Calculated properties

Formula  Space group  System  Functional  Remark  Result
Ag2CdGeTeSe3  Cm  point defect Vac_Cd, optimal growth conditions for forming the defect  r²SCAN+rVV10 with HSE06 band edges  -  formation energy with Fermi level at valence band top (charge 0) 1.09 eV; formation energy with Fermi level at valence band top (charge -1) 1.39 eV; formation energy with Fermi level at valence band top (charge -2) 1.70 eV
Ca5(BO3)3F  Cm  B vacancy, site 2a at 0.35 0 0.68, in the growth that favours it most  r²SCAN with HSE06 band edges  -  formation energy with Fermi level at valence band top (charge +2) 0.78 eV; formation energy with Fermi level at valence band top (charge +1) 1.39 eV; formation energy with Fermi level at valence band top (charge 0) 3.57 eV; formation energy with Fermi level at valence band top (charge -1) 5.46 eV; formation energy with Fermi level at valence band top (charge -2) 9.28 eV; formation energy with Fermi level at valence band top (charge -3) 13.24 eV
calcite-type InBO3  -  point defect C_O, optimal growth conditions for forming the defect  r²SCAN with HSE06 band edges  further charges may be stable  formation energy with Fermi level at valence band top (charge +2) -0.29 eV; formation energy with Fermi level at valence band top (charge +1) 1.78 eV; formation energy with Fermi level at valence band top (charge 0) 4.52 eV; formation energy with Fermi level at valence band top (charge -1) 7.55 eV
ordered Ge0.3125Si0.6875  P1  point defect As_Ge, 1a site (0.0, 0.87, 0.37), most favorable growth conditions for the defect  r²SCAN with HSE06 band edges  further charges may be stable  formation energy with Fermi level at valence band top (charge +1) -0.07 eV; formation energy with Fermi level at valence band top (charge 0) 0.98 eV
ordered Mg0.25Cd0.75Te  I-42m  point defect Te_Cd, 4d position, fractional coordinates 0, 0.5, 0.25, optimal growth conditions for forming this defect  r²SCAN+rVV10 with HSE06 band edges  -  formation energy with Fermi level at valence band top (charge +2) 0.85 eV; formation energy with Fermi level at valence band top (charge +1) 1.06 eV; formation energy with Fermi level at valence band top (charge 0) 1.64 eV; formation energy with Fermi level at valence band top (charge -1) 3.10 eV; formation energy with Fermi level at valence band top (charge -2) 4.64 eV
LiBO2  I-42d  Zn on Li's site, in the growth that favours it most  r²SCAN with HSE06 band edges  further charges may be stable  formation energy with Fermi level at valence band top (charge +1) -3.11 eV; formation energy with Fermi level at valence band top (charge 0) 4.00 eV; formation energy with Fermi level at valence band top (charge -1) 10.92 eV
V2Te2O9  P2_1/c  point defect C_O, Wyckoff position 4e (0.19, 0.64, 0.95), at the chemical potential limit most favorable to the defect  r²SCAN with HSE06 band edges  further charges may be stable  formation energy with Fermi level at valence band top (charge +1) 3.80 eV; formation energy with Fermi level at valence band top (charge 0) 6.87 eV; formation energy with Fermi level at valence band top (charge -1) 9.43 eV
Na2Se3  Pnma  point defect I_Se, Wyckoff position 4c at (0.02, 0.25, 0.65), growth conditions giving the defect its lowest formation energy  r²SCAN with HSE06 band edges  further charges may be stable  formation energy with Fermi level at valence band top (charge +1) 0.68 eV; formation energy with Fermi level at valence band top (charge 0) 1.23 eV; formation energy with Fermi level at valence band top (charge -1) 1.66 eV